DFT results

| formula | method | theoretical min. direct gap [eV] | measured |
|---|---|---|---|
| luzonite-type InGa3As4 | GW (G0W0@HSE06) | 1.167 | In0.25Ga0.75As (alloy, F-43m): band gap = 1.18 eV (film, strained on GaAs, optical measurement) |